Formula & Space group & Functional & Result \\
\hline
potassium formate & Cmcm, No. 63 & HSE06 & computed VBM–CBM gap 6.1 eV \\
Rb2SrPaS4 & P2/m & r²SCAN+rVV10 & opposite-spin valence band edge below the VBM 2.02 eV; energy separation between the spin-up and spin-down conduction band minima 0.22 eV \\